Simulation summary

Task: estimate the DFT (PBEsol) result for Be₂Zn₃S₂Se₃ in R3m.
Answer: formation energy -0.75 eV/atom

Task: estimate the r2SCAN meta-GGA result for CaAg₂In in P6₃/mmc (remark: metallic, and in good metals electrons carry most of the heat).
Answer: bulk over shear modulus 2.28, longitudinal sound speed 3.74 km/s, transverse sound speed 1.97 km/s, mean sound speed 2.20 km/s, Debye temperature 231 K and minimum lattice thermal conductivity 0.53 W/(m K)

Q: What does r2SCAN meta-GGA give for Sr2Pt4Ga3Bi in P-4m2?
A: The density is 10.8 g/cm³.

Q: What does r²SCAN with HSE06 band edges give for antisite Ga on the Cu sublattice in AgCuGa₂O₄ in P6̄m2 (growth conditions giving the lowest defect formation energy) (remark: further charges may be stable)?
A: The formation energy with Fermi level at valence band top (charge +2) is 1.38 eV, the formation energy with Fermi level at valence band top (charge +1) is 2.00 eV and the formation energy with Fermi level at valence band top (charge 0) is 3.23 eV.

Task: estimate the r2SCAN meta-GGA result for Ba2Pd6InGa in R-3.
Answer: shear modulus 18.1 GPa, Young's modulus 50.1 GPa, Poisson ratio 0.39, density 8.14 g/cm³, hydrostatic bulk modulus 73.2 GPa and universal anisotropy index 2.7

Q: What does r2SCAN meta-GGA give for SrMgAsF in P4/nmm?
A: The mean electron effective mass is 0.40 m_e.

Task: estimate the PET-OMat-S (machine-learned potential) result for TiV₃Mn₄ in C2/m.
Answer: shear modulus (Hill average) 95.91 GPa, Young's modulus (Hill average) 249.1 GPa, highest zone-centre vibration of the computed cell 332.4 cm⁻¹, energy relative to the Pmmm order -0.068 meV/atom, Poisson's ratio (Hill average) 0.299 and longitudinal speed of sound in a polycrystal 6.829 km/s

Q: What does r2SCAN meta-GGA give for Ca₄ZnTa₃N₈ in R3̄m?
A: The states at Fermi level with spin-orbit coupling is 0.14 per eV per atom and the cohesive energy with spin-orbit coupling is 5.68 eV/atom.

Q: What does r²SCAN+U give for CsLuNiO₃ in Cmcm?
A: The quadrupole coupling size (Lu) is 1613 MHz, the highest NQR line (Lu) is 325 MHz, the field gradient Vzz (Ni) is -15.2 ×10²¹ V/m², the field gradient's asymmetry (Ni) is 0.21, the quadrupole coupling size (Ni) is 59.4 MHz and the highest NQR line (Ni) is 29.9 MHz.

Q: What does r²SCAN+rVV10 shifted to the HSE06 gap give for Cs₂GdScS₄ in P3̄m1?
A: The refractive index at long wavelengths is 2.26, the electronic permittivity is 5.09, the refractive index at 589 nm is 2.38, the birefringence at long wavelengths is 0.079, the birefringence at 589 nm is 0.107 and the Abbe number is 12.

Q: What does r2SCAN meta-GGA give for Ta₂Mn₃Al in P6₃/mmc?
A: The absorption of a small sphere in water (400 to 700 nm) is 12 μm²/μm³ and the absorption of a small sphere in water (700 to 1350 nm) is 3.7 μm²/μm³.

Task: estimate the r²SCAN+SOC result for Rb₂NaMoCl₆ in Fm3̄m.
Answer: orbital moments (spins along c, Mo) -0.056 μB and orbital moments (spins along a, Mo) -0.055 μB

Task: estimate the r²SCAN+SOC result for conduction-band electrons in Cu₂MgSnTe₄ in I4̄2m (remark: The undoped crystal's own electrons and holes change the coefficient by 10 μV/K or more up to 10¹⁹ per cm³ at 600 K and up to 10²⁰ at 900 K, and the second set's often at heavier doping and lower temperature too. Those values hang on the gap, and on giving electrons and holes the same relaxation time. r2SCAN usually makes a gap too narrow. HSE06 gives these bands a gap of 0.75 eV).
Answer: highest power factor over relaxation time (with a coefficient of at least 100 microvolt per K, 600 K) 14 ×10¹⁰ W/(m K² s)

Task: estimate the r2SCAN meta-GGA result for a (110)-oriented surface of TiGeO₄ in C2/m (7.0 Å thin film).
Answer: surface ionization energy 7.91 eV

Q: What does r2SCAN meta-GGA give for V₂S₃ in P1̄?
A: The resistivity times mean free path along worst axis is 456 ×10⁻¹⁶ Ω m².

Task: estimate the r2SCAN meta-GGA result for the interface between crystalline AuIr and HfO₂ (remark: a learned potential made the glass).
Answer: work function of the parted electrode 5.250 eV and unrelaxed work of separation 1.398 J/m²